Calculated properties

1. BaScAs [P4/nmm]: r²SCAN volume of the unit cell (Z = 2) 203.4 Å³, volume per atom 33.89 Å³